Formula & Method & Minimum distance across the interface d_min [Å] & Interface dipole Δ [eV] \\
\hline
film of Nb2AlC(0001) on Cr2O3(0001) & r2SCAN+rVV10 & 2.20 & 2.12 \\
film of Ta2C(01-11) on BiCuS2(001) & r2SCAN+rVV10 & 1.95 & -0.56 \\